Simulation summary

According to rev-vdW-DF2, montroydite (HgO) in Pnma has a volume of the conventional unit cell (8 atoms) of 133.3 Å³.

At the r2SCAN level, CdTlPSe in R3m, No. 160 shows a volume of the conventional unit cell (hexagonal axes, 12 atoms) of 339.7 Å³.

According to r2SCAN, Ag$_5$CuSn$_6$ in R$\bar{3}$, No. 148 has a volume of the conventional unit cell (hexagonal axes) of 808.0 Å³, a number of formula units Z of 3 and a volume per atom of 22.45 Å³.

According to r²SCAN+U, K$_2$Fe$_4$O$_7$ in P$\bar{3}$1m, No. 162 has a volume of the conventional unit cell (13 atoms) of 161.3 Å³.

According to AM05, NaLiSO in P3m1, No. 156 has a volume of the conventional unit cell (Z = 2) of 135.0 Å³.

According to r2SCAN, Ti$_3$Mo$_2$Si$_3$ in Amm2, No. 38 has a volume of the conventional unit cell of 472.0 Å³ and a number of atoms in the cell of 32.

According to PBEsol, cubic Laves phase YAl$_2$ has a volume of the conventional unit cell of 476.0 Å³ and a number of atoms in the cell of 24.

At the HSE06 level, Ga$_3$NPBi in P1, No. 1 shows a volume of the conventional unit cell of 118.4 Å³, a number of atoms in the cell of 6 and a volume per atom of 19.74 Å³.

According to LDA, ordered Si$_{0.5}$Ge$_{0.5}$ in P$\bar{6}$m2, No. 187 has a volume of the conventional unit cell of 82.97 Å³ and a number of atoms in the cell of 4.

According to r2SCAN, YNi2Ga2 in I4/mmm has a volume of the conventional unit cell (Z = 2) of 160.2 Å³.

At the PET-OMAD-S (machine-learned potential) level, ordered Cd$_{0.75}$Zn$_{0.25}$S$_{0.5}$Te$_{0.5}$ in R3m, No. 160 shows a volume of the conventional unit cell (hexagonal axes) of 665.0 Å³ and a number of atoms in the cell of 24.

According to r2SCAN, Mg$_3$ZnO$_4$ in R$\bar{3}$m, No. 166 has a volume of the conventional unit cell (hexagonal axes) of 225.6 Å³, a number of formula units Z of 3 and a volume per atom of 9.402 Å³.

At the LDA level, AgBiS$_2$ in R$\bar{3}$m, No. 166 shows a volume of the conventional unit cell (hexagonal axes) of 247.2 Å³ and a number of atoms in the cell of 12.

According to r2SCAN, Ga$_6$PSb$_5$ in C2, No. 5 has a volume of the conventional unit cell of 652.8 Å³ and a number of atoms in the cell of 24.

At the MACE-MPA-0 (machine-learned potential) level, NiAg$_2$ in Fmmm, No. 69 shows a volume of the conventional unit cell of 187.5 Å³, a number of atoms in the cell of 12 and a volume per atom of 15.62 Å³.

According to HSE06, MoHf2C3 in P3m1 has a volume of the conventional unit cell of 87.74 Å³ and a number of formula units Z of 1.